Calculated properties

Al2 Ni7 O10 in Pmma
functional: r2SCAN+U (on a learned potential's structures, which DFT didn't relax again where its forces were small, with any size correction from that potential's own relaxations)
copper interstitial migration energy along the most favorable pathway: 3.11 eV